DFT results

Ti₆Ge₂Si in #189 was studied in GGA-PBEsol, where its volume of the conventional unit cell (9 atoms) equals 141.2 Å³.
Within r2SCAN+rVV10, Ca₂MnI₆ in #148 is found to have a volume of the conventional unit cell (hexagonal axes) of 1030 Å³ and a number of formula units Z of 3.
Within SevenNet-0+D3(BJ) (machine-learned potential), Mg₂Zn₅STe₆ in #160 is found to have a volume of the conventional unit cell (hexagonal axes) of 1186 Å³ and a number of formula units Z of 3.
Ca5CAs2 in Cmcm was studied in r²SCAN, where its volume of the conventional unit cell (96 atoms) equals 3101 Å³.
Within PET-OMat-S (machine-learned potential), Ba2FeSnO6 in P4/mmm is found to have a volume of the conventional unit cell of 139.7 Å³ and a number of atoms in the cell of 10.
Within r2SCAN+SOC, Zr₂AgCu in #123 is found to have a volume of the conventional unit cell (Z = 1) of 73.33 Å³.
SrNbWO₆ in #14 was studied in r²SCAN, where its volume of the conventional unit cell equals 467.6 Å³ and its number of formula units Z equals 4.
RbAu₃Si in #160 was studied in r²SCAN, where its volume of the conventional unit cell (hexagonal axes) equals 351.6 Å³, its number of atoms in the cell equals 15 and its volume per atom equals 23.44 Å³.
Within r²SCAN, chalcopyrite cadmium germanium diphosphide in #122 is found to have a volume of the conventional unit cell of 359.5 Å³ and a number of formula units Z of 4.
Within LDA, CuAu-ordered Ga₂AsP in #115 is found to have a volume of the conventional unit cell of 83.00 Å³ and a number of atoms in the cell of 4.
Within GGA-PBE, zinc-blende gallium(III) phosphide is found to have a volume of the conventional unit cell (8 atoms) of 167.6 Å³.
MgGaAlSe3Te in P1 was studied in r²SCAN, where its volume of the conventional unit cell (7 atoms) equals 191.1 Å³ and its volume per atom equals 27.30 Å³.
ZrNi₂In₅ in #139 was studied in MACE-MPA-0 (machine-learned potential), where its volume of the conventional unit cell (Z = 2) equals 308.2 Å³.
sillimanite (Al₂SiO₅) was studied in r²SCAN, where its volume of the conventional unit cell (32 atoms) equals 332.2 Å³ and its volume per atom equals 10.38 Å³.
Ca₂P in #166 was studied in LDA, where its volume of the conventional unit cell (hexagonal axes, Z = 3) equals 288.9 Å³ and its volume per atom equals 32.10 Å³.
Within r2SCAN+U, FeNbV2O8 in Immm is found to have a volume of the conventional unit cell of 251.5 Å³, a number of formula units Z of 2 and a volume per atom of 10.48 Å³.
HfNb₃Mo₂N₆ in #156 was studied in r²SCAN, where its volume of the conventional unit cell equals 127.1 Å³, its number of atoms in the cell equals 12 and its volume per atom equals 10.59 Å³.
Within GGA-PBEsol, rhombohedral lanthanum gallium oxide is found to have a volume of the conventional unit cell (hexagonal axes) of 351.1 Å³ and a number of formula units Z of 6.
AlTaNi₂ in #123 was studied in GGA-PBEsol, where its volume of the conventional unit cell equals 50.95 Å³ and its number of formula units Z equals 1.
Within r²SCAN, InAl₄Sb₅ in #119 is found to have a volume of the conventional unit cell of 610.6 Å³ and a number of formula units Z of 2.
Ba₂Mn₃As₂O₂ in #139 was studied in GGA-PBEsol (remark: not the ground state), where its volume of the conventional unit cell (Z = 2) equals 311.7 Å³.
Within GGA-PBEsol, TaNi2Si2 in I4/mmm is found to have a volume of the conventional unit cell of 125.9 Å³, a number of atoms in the cell of 10 and a volume per atom of 12.59 Å³.
C₁₀H₆Cl₄CuI₂N₂ in #12 was studied in r2SCAN+rVV10, where its volume of the conventional unit cell (Z = 4) equals 1558 Å³.
In₃GaTe₂Se₂ in #8 was studied in rVV10, where its volume of the conventional unit cell (16 atoms) equals 526.8 Å³ and its volume per atom equals 32.92 Å³.